DFT results

Within r²SCAN, trigonal TiAsS2 in P-3m1 is found to have a calculated VBM–CBM gap of 0.00 eV.

Os4ZnAl6Si in P2 was studied in DD-r2SCANH with spin-orbit coupling, where its calculated VBM–CBM gap equals 0.75 eV.

tetragonal Ag2Zn in I4/mmm (+2.4% (100) biaxial strain) was studied in HSE12s, where its calculated VBM–CBM gap equals 0.00 eV.

monoclinic ScH2I in P2_1/c was studied in an optimally tuned hybrid with spin-orbit coupling, where its calculated VBM–CBM gap equals 3.66 eV.